{"formula": "CuS7SiY3", "sg": "P63", "xc": "r2SCAN meta-GGA", "remark": "signs depend on the cell's orientation", "EO coefficient r33 [pm/V]": -1.46, "EO coefficient r13 [pm/V]": 0.88, "EO coefficient r51 [pm/V]": 0.08, "EO coefficient r41 [pm/V]": -0.02}
{"formula": "ordered Cs2.5K0.5As", "sg": "P-6m2", "xc": "SevenNet-0 (machine-learned potential)", "ΔHf [eV/atom]": -0.29}